DFT-r2SCAN run on orthorhombic Ag1 In5 La6 [Cmmm] finished: reflectance trough wavelength = 400 nm, minimum reflectance of the dip = 49 %